Simulation summary

Within r2SCAN+SOC, free holes in Ga₂Se₂S [Cc] is found to have a largest ratio of power factor to scattering time at 300 K of 6.7 ×10¹⁰ W/(m K² s), a largest ratio of power factor to scattering time at 600 K of 17 ×10¹⁰ W/(m K² s) and a largest ratio of power factor to scattering time at 900 K of 23 ×10¹⁰ W/(m K² s).

Within r2SCAN+SOC, conduction-band electrons in Cd(C₄H₃N₂Cl)₂(SCN)₂ [P1̄] is found to have a largest ratio of power factor to scattering time at 300 K of 6.0 ×10¹⁰ W/(m K² s), a largest ratio of power factor to scattering time at 600 K of 10 ×10¹⁰ W/(m K² s) and a largest ratio of power factor to scattering time at 900 K of 12 ×10¹⁰ W/(m K² s).

Electrons in MgZn2O3 [Imm2] was studied in HSE06+SOC, where its largest ratio of power factor to scattering time at 300 K equals 2.3 ×10¹⁰ W/(m K² s), its largest ratio of power factor to scattering time at 600 K equals 6.2 ×10¹⁰ W/(m K² s) and its largest ratio of power factor to scattering time at 900 K equals 11 ×10¹⁰ W/(m K² s).

Within r2SCAN+SOC, free holes in In₂GeTe [I4̄2d] (remark: The undoped crystal's own electrons and holes change the coefficient by 10 μV/K or more up to 10¹⁸ per cm³ at 300 K, up to 10¹⁹ at 600 K and up to 10¹⁹ at 900 K, and the second set's often at heavier doping and lower temperature too. Those values, of which some even have their sign reversed, hang on the gap, and on giving electrons and holes the same relaxation time. r2SCAN usually makes a gap too narrow. HSE06 gives these bands a gap of 0.36 eV) is found to have a largest ratio of power factor to scattering time at 300 K of 6.2 ×10¹⁰ W/(m K² s), a largest ratio of power factor to scattering time at 600 K of 22 ×10¹⁰ W/(m K² s) and a largest ratio of power factor to scattering time at 900 K of 42 ×10¹⁰ W/(m K² s).

Free holes in SeS (selenium monosulfide) [C2] was studied in HSE06+SOC, where its largest ratio of power factor to scattering time at 300 K equals 8.8 ×10¹⁰ W/(m K² s), its largest ratio of power factor to scattering time at 600 K equals 25 ×10¹⁰ W/(m K² s) and its largest ratio of power factor to scattering time at 900 K equals 42 ×10¹⁰ W/(m K² s).

Within r2SCAN+SOC, electrons in CaBi2O5 [Cmcm] (remark: The undoped crystal's own electrons and holes change the coefficient by 10 μV/K or more up to 10²¹ per cm³ at 300 K, up to 10²¹ at 600 K and up to 10²¹ at 900 K, and the second set's often at heavier doping and lower temperature too. Those values hang on the overlap, and on giving electrons and holes the same relaxation time. r2SCAN can close a real gap. HSE06 gives these bands no gap) is found to have a largest ratio of power factor to scattering time at 300 K of 0.13 ×10¹⁰ W/(m K² s), a largest ratio of power factor to scattering time at 600 K of 0.39 ×10¹⁰ W/(m K² s) and a largest ratio of power factor to scattering time at 900 K of 0.62 ×10¹⁰ W/(m K² s).

Within HSE06+SOC, holes in orthorhombic SiS2 [Ibam] is found to have a largest ratio of power factor to scattering time at 300 K of 12 ×10¹⁰ W/(m K² s), a largest ratio of power factor to scattering time at 600 K of 24 ×10¹⁰ W/(m K² s) and a largest ratio of power factor to scattering time at 900 K of 34 ×10¹⁰ W/(m K² s).

Within r2SCAN+SOC, free holes in Cd₄BeTe₅ [I4̄] is found to have a largest ratio of power factor to scattering time at 300 K of 5.9 ×10¹⁰ W/(m K² s), a largest ratio of power factor to scattering time at 600 K of 17 ×10¹⁰ W/(m K² s) and a largest ratio of power factor to scattering time at 900 K of 29 ×10¹⁰ W/(m K² s).

Electrons in La4Bi2O9 [P1] was studied in HSE06+SOC, where its largest ratio of power factor to scattering time at 300 K equals 4.9 ×10¹⁰ W/(m K² s), its largest ratio of power factor to scattering time at 600 K equals 9.7 ×10¹⁰ W/(m K² s) and its largest ratio of power factor to scattering time at 900 K equals 12 ×10¹⁰ W/(m K² s).

Holes in YAgF4 [P4/mmm] was studied in r2SCAN+SOC (remark: The holes are so heavy that they may hop rather than move in bands, which the calculation assumes), where its largest ratio of power factor to scattering time at 300 K equals 9.0 ×10¹⁰ W/(m K² s), its largest ratio of power factor to scattering time at 600 K equals 7.3 ×10¹⁰ W/(m K² s) and its largest ratio of power factor to scattering time at 900 K equals 6.3 ×10¹⁰ W/(m K² s).

Free holes in Sr₃Se₂S [P3̄m1] was studied in r2SCAN+SOC, where its largest ratio of power factor to scattering time at 300 K equals 6.0 ×10¹⁰ W/(m K² s), its largest ratio of power factor to scattering time at 600 K equals 14 ×10¹⁰ W/(m K² s) and its largest ratio of power factor to scattering time at 900 K equals 24 ×10¹⁰ W/(m K² s).

Within HSE06+SOC, holes in Sn2(PO4)Cl [Ama2] is found to have a maximum PF/τ at 300 K with a Seebeck coefficient of at least 100 μV/K in magnitude of 8.0 ×10¹⁰ W/(m K² s).

Within r2SCAN+SOC, holes in TiRhAs [F-43m] (remark: The undoped crystal's own electrons and holes change the coefficient by 10 μV/K or more up to 10¹⁸ per cm³ at 900 K, and the second set's often at heavier doping and lower temperature too. Those values hang on the gap, and on giving electrons and holes the same relaxation time. r2SCAN usually makes a gap too narrow. HSE06 gives these bands a gap of 1.59 eV) is found to have a largest ratio of power factor to scattering time at 300 K of 14 ×10¹⁰ W/(m K² s), a largest ratio of power factor to scattering time at 600 K of 48 ×10¹⁰ W/(m K² s) and a largest ratio of power factor to scattering time at 900 K of 91 ×10¹⁰ W/(m K² s).

Within HSE06+SOC, electrons in Sr3Ga2P4 [C2/c] is found to have a maximum PF/τ at 300 K with a Seebeck coefficient of at least 100 μV/K in magnitude of 17 ×10¹⁰ W/(m K² s).

Conduction-band electrons in monticellite (calcium magnesium orthosilicate) was studied in r2SCAN+SOC, where its largest ratio of power factor to scattering time at 300 K equals 2.8 ×10¹⁰ W/(m K² s), its largest ratio of power factor to scattering time at 600 K equals 7.9 ×10¹⁰ W/(m K² s) and its largest ratio of power factor to scattering time at 900 K equals 14 ×10¹⁰ W/(m K² s).

Within HSE06+SOC, conduction-band electrons in Hf(CN₂)₂ (hafnium carbodiimide) [Pbcn] is found to have a largest ratio of power factor to scattering time at 300 K of 8.0 ×10¹⁰ W/(m K² s) and a largest ratio of power factor to scattering time at 600 K of 21 ×10¹⁰ W/(m K² s).